First-principles data

Task: estimate the r²SCAN result for tin-119 Mössbauer spectra of In3Sn2 (Immm).
Answer: chemical isomer shift of tin relative to SnO2 or CaSnO3 2.85 mm/s, Sn Mössbauer ΔEQ -0.33 mm/s, electric field gradient (EFG) Vzz at tin nuclei 4.00 ×10²¹ V/m² and electric field gradient asymmetry η at the tin nucleus 0.07